Computed values

r2SCAN with HSE06 band edges predicts that Al on Ge's site in B20 RuGe (space group P213) (in the growth that favours it most) has an energy of formation for net charge 0 with the electron chemical potential at the VBM of 0.47 eV and an energy of formation for net charge -1 with the electron chemical potential at the VBM of 0.47 eV.